Compound & Space group & Functional & Electron mass parallel to the a-axis [m₀] & m$_e$* along c [m₀] \\
\hline
Rb2MoBr5Cl & Fmm2 & r2SCAN+U+rVV10 & 0.90 & 0.94 \\